Simulation summary

| formula | symmetry | system | theory | result |
|---|---|---|---|---|
| rock-salt BaTe | Fm-3m | (100) surface | the study of adsorption in HSE06 (starting from r2SCAN+rVV10's structures) | ΔE_O* (HSE06) 1.61 eV; ΔE_S* (HSE06) 0.37 eV; HSE06 adsorption energy of O relative to that of S 1.23 eV |
| F<sub>6</sub>PdSc | No. 2 | (010) surface plane, F termination above 2 F, from the bulk band edges | r2SCAN meta-GGA | surface ionization potential 8.77 eV |
| Al<sub>3</sub>CuTi<sub>4</sub> | No. 156 | - | r2SCAN meta-GGA | density of states within about 0.2 eV of the Fermi energy 0.812 states/eV per atom |
| Ca<sub>2</sub>Fe<sub>6</sub>O<sub>11</sub> | No. 155 | - | r2SCAN+U | enthalpy of formation -2.02 eV per atom |
| alpha-Al<sub>2</sub>O<sub>3</sub> | No. 167 | substitutional Ti impurity at the Al site next to a substitutional Zr impurity at the Al site | HSE06 hybrid DFT | binding energy of the complex (energy released on pairing) for Ti<sub>Al</sub><sup>•</sup> + Zr<sub>Al</sub><sup>•</sup> ⇌ (Ti<sub>Al</sub>–Zr<sub>Al</sub>)<sup>••</sup> -0.35 eV; binding energy of the complex (energy released on pairing) for Ti<sub>Al</sub><sup>×</sup> + Zr<sub>Al</sub><sup>•</sup> ⇌ (Ti<sub>Al</sub>–Zr<sub>Al</sub>)<sup>•</sup> 0.13 eV; binding energy of the complex (energy released on pairing) for Ti<sub>Al</sub><sup>×</sup> + Zr<sub>Al</sub><sup>×</sup> ⇌ (Ti<sub>Al</sub>–Zr<sub>Al</sub>)<sup>×</sup> 1.22 eV; binding energy of the complex (energy released on pairing) for Ti<sub>Al</sub>′ + Zr<sub>Al</sub><sup>×</sup> ⇌ (Ti<sub>Al</sub>–Zr<sub>Al</sub>)′ 1.07 eV; binding energy of the complex (energy released on pairing) for Ti<sub>Al</sub>′ + Zr<sub>Al</sub>′ ⇌ (Ti<sub>Al</sub>–Zr<sub>Al</sub>)′′ 0.69 eV |
| Cr<sub>3</sub>Se<sub>6</sub>Tl<sub>2</sub> | No. 12 | - | r2SCAN meta-GGA | Tl 6s partial density of states at the Fermi level per eV per Tl atom 0.090; Tl 6p partial density of states at the Fermi level per eV per Tl atom 0.019; Cr 3d partial density of states at the Fermi level per eV per Cr atom 0.16; Se 4p partial density of states at the Fermi level per eV per Se atom 0.39 |
| Ag<sub>2</sub>Au<sub>4</sub>BaSrZn<sub>4</sub> | No. 12 | - | GGA-PBEsol | bulk elastic modulus 71 GPa |
| AuC<sub>2</sub>La<sub>2</sub> | No. 15 | - | r2SCAN meta-GGA | C 2p orbital occupancy per atom 3.0; band center ε_2p − E<sub>F</sub> of occupied C states -4.22 eV |
| GaNiO<sub>3</sub> | No. 2 | - | r2SCAN+U | electron DOS mass m<sub>de</sub> 4.8 m₀; 300 K effective density of conduction-band states N<sub>C</sub> 2.6e+20 cm⁻³; energy difference from the first conduction band to the next with the same spin 0.31 eV; hole eff. mass 4.7 m₀; density-of-states mass m<sub>d</sub>* for holes 10 m₀; VB effective density of states at 300 K 8.5e+20 cm⁻³ |
| BiFr<sub>2</sub>SbSr<sub>2</sub> | No. 99 | - | r2SCAN+rVV10 shifted to the HSE06 gap | static refractive index n(0) 2.59; electronic contribution to the dielectric constant 6.69; index of refraction at 589 nm 3.40; zero-frequency electronic birefringence Δn(0) 0.050; optical anisotropy Δn (589 nm) 0.383; direct optical absorption onset E<sub>onset</sub> at 1 μm⁻¹ 1.77 eV |
| Ge<sub>2</sub>LaMg | No. 62 | - | r2SCAN meta-GGA | real permittivity ε′ at 633 nm 5.8; imaginary relative permittivity (2nk) at 633 nm 17 |
| CeClH<sub>2</sub> | No. 164 | - | r2SCAN+rVV10 | on-site magnetic moment m_Ce 0.91 μB |